Compound  Symmetry  Functional  Result
MgNiAl₄  No. 51  r2SCAN meta-GGA  mean Bader basin volume (Mg) 7.0 Å³; mean Bader basin volume (Ni) 31.6 Å³; mean Bader basin volume (Al) 14.6 Å³
Ba4PdGa3  Pmm2  r2SCAN meta-GGA  mean Bader basin volume (Ba) 33.4 Å³; mean Bader basin volume (Pd) 35.2 Å³; mean Bader basin volume (Ga) 34.5 Å³
Hf2Ni7  C2/m  r2SCAN meta-GGA  mean Bader basin volume (Hf) 12.8 Å³; mean Bader basin volume (Ni) 12.3 Å³
MoFeGa  P-62m  r2SCAN meta-GGA  mean Bader basin volume (Mo) 15.2 Å³; mean Bader basin volume (Fe) 12.3 Å³; mean Bader basin volume (Ga) 13.5 Å³
Ag₂HgSiSeS₃  No. 8  r2SCAN meta-GGA  mean Bader basin volume (Ag) 22.0 Å³; mean Bader basin volume (Hg) 25.3 Å³; mean Bader basin volume (Si) 6.7 Å³; mean Bader basin volume (Se) 30.1 Å³; mean Bader basin volume (S) 26.3 Å³
P₄ON₆  No. 7  r2SCAN meta-GGA  mean Bader basin volume (P) 3.4 Å³; mean Bader basin volume (O) 15.2 Å³; mean Bader basin volume (N) 17.9 Å³
Rb₂CdAsH  No. 11  r2SCAN+rVV10  mean Bader basin volume (Rb) 31.1 Å³; mean Bader basin volume (Cd) 26.5 Å³; mean Bader basin volume (As) 44.9 Å³; mean Bader basin volume (H) 15.6 Å³
InBi  Fm-3m  r2SCAN+rVV10  mean Bader basin volume (In) 25.3 Å³; mean Bader basin volume (Bi) 34.8 Å³
LaYPdAu  No. 38  r2SCAN meta-GGA  mean Bader basin volume (La) 22.6 Å³; mean Bader basin volume (Y) 17.2 Å³; mean Bader basin volume (Pd) 29.2 Å³; mean Bader basin volume (Au) 30.8 Å³
Ba2Zn4Al3Sn  P-4m2  r2SCAN meta-GGA  mean Bader basin volume (Ba) 26.6 Å³; mean Bader basin volume (Zn) 22.9 Å³; mean Bader basin volume (Al) 19.4 Å³; mean Bader basin volume (Sn) 28.9 Å³
CsCd₂ScBr₈  No. 12  r2SCAN+rVV10  mean Bader basin volume (Cs) 40.1 Å³; mean Bader basin volume (Cd) 20.8 Å³; mean Bader basin volume (Sc) 10.3 Å³; mean Bader basin volume (Br) 37.7 Å³
Y3IrGa3  C2/m  r2SCAN meta-GGA  mean Bader basin volume (Y) 16.9 Å³; mean Bader basin volume (Ir) 27.5 Å³; mean Bader basin volume (Ga) 25.0 Å³
Ti3Nb3Sb2  Pmm2  r2SCAN meta-GGA  mean Bader basin volume (Ti) 12.6 Å³; mean Bader basin volume (Nb) 18.4 Å³; mean Bader basin volume (Sb) 25.6 Å³
Ti₆Pd₅Zn  No. 65  r2SCAN meta-GGA  mean Bader basin volume (Ti) 11.1 Å³; mean Bader basin volume (Pd) 20.4 Å³; mean Bader basin volume (Zn) 16.6 Å³
NaCa₂InCl₈  No. 10  r2SCAN+rVV10  mean Bader basin volume (Na) 9.2 Å³; mean Bader basin volume (Ca) 13.2 Å³; mean Bader basin volume (In) 13.7 Å³; mean Bader basin volume (Cl) 32.8 Å³
NiRuAl₂  No. 123  r2SCAN meta-GGA  mean Bader basin volume (Ni) 17.0 Å³; mean Bader basin volume (Ru) 22.4 Å³; mean Bader basin volume (Al) 5.5 Å³
C₈H₁₉AlCl₂N₂  No. 4  r2SCAN+rVV10  mean Bader basin volume (N) 11.8 Å³; mean Bader basin volume (H) 6.8 Å³; mean Bader basin volume (Al) 4.3 Å³; mean Bader basin volume (C) 8.4 Å³; mean Bader basin volume (Cl) 34.6 Å³
Ba₂CaAg₃Sb₄  No. 115  r2SCAN+rVV10  mean Bader basin volume (Ba) 28.9 Å³; mean Bader basin volume (Ca) 14.9 Å³; mean Bader basin volume (Ag) 24.1 Å³; mean Bader basin volume (Sb) 35.5 Å³
RbSrSiO₃(OH)  No. 4  r2SCAN meta-GGA  mean Bader basin volume (Rb) 23.2 Å³; mean Bader basin volume (Sr) 18.2 Å³; mean Bader basin volume (H) 1.4 Å³; mean Bader basin volume (Si) 3.0 Å³; mean Bader basin volume (O) 17.4 Å³
LuScO3  Pnma  r2SCAN meta-GGA  mean Bader basin volume (Lu) 12.0 Å³; mean Bader basin volume (Sc) 8.1 Å³; mean Bader basin volume (O) 13.2 Å³
La4CoBi  C2/m  r2SCAN meta-GGA  mean Bader basin volume (La) 29.4 Å³; mean Bader basin volume (Co) 21.6 Å³; mean Bader basin volume (Bi) 46.3 Å³
Ca₄Ce₃NpN₈  No. 166  r2SCAN meta-GGA  mean Bader basin volume (Ca) 12.6 Å³; mean Bader basin volume (Ce) 16.6 Å³; mean Bader basin volume (Np) 17.2 Å³; mean Bader basin volume (N) 16.5 Å³
YCu2Zn4  I4/mmm  r2SCAN meta-GGA  mean Bader basin volume (Y) 15.1 Å³; mean Bader basin volume (Cu) 14.2 Å³; mean Bader basin volume (Zn) 15.6 Å³
TaW  No. 74  r2SCAN meta-GGA  mean Bader basin volume (Ta) 15.2 Å³; mean Bader basin volume (W) 18.5 Å³
Ba₂Au₂Sn  No. 15  r2SCAN meta-GGA  mean Bader basin volume (Ba) 27.8 Å³; mean Bader basin volume (Au) 30.2 Å³; mean Bader basin volume (Sn) 35.3 Å³
SiPI  No. 29  r2SCAN+rVV10  mean Bader basin volume (Si) 9.4 Å³; mean Bader basin volume (P) 29.7 Å³; mean Bader basin volume (I) 46.3 Å³
Ca2MgP2  Cmc21  r2SCAN meta-GGA  mean Bader basin volume (Ca) 14.7 Å³; mean Bader basin volume (Mg) 6.4 Å³; mean Bader basin volume (P) 41.0 Å³
BaPbCdBr6  P-31c  r2SCAN+rVV10  mean Bader basin volume (Ba) 29.1 Å³; mean Bader basin volume (Pb) 25.3 Å³; mean Bader basin volume (Cd) 17.0 Å³; mean Bader basin volume (Br) 41.3 Å³
Sc6Pd7Al16  Fm-3m  r2SCAN meta-GGA  mean Bader basin volume (Sc) 13.2 Å³; mean Bader basin volume (Pd) 31.1 Å³; mean Bader basin volume (Al) 11.3 Å³
Li4TaN3  Ibca  r2SCAN meta-GGA  mean Bader basin volume (Li) 3.1 Å³; mean Bader basin volume (Ta) 12.5 Å³; mean Bader basin volume (N) 19.5 Å³
Zr₃Te₄S₂  No. 156  r2SCAN+rVV10  mean Bader basin volume (Zr) 14.2 Å³; mean Bader basin volume (Te) 38.0 Å³; mean Bader basin volume (S) 29.9 Å³
Cu₂Cr₂O₇  No. 43  r2SCAN+U  mean Bader basin volume (Cu) 10.3 Å³; mean Bader basin volume (Cr) 7.5 Å³; mean Bader basin volume (O) 14.2 Å³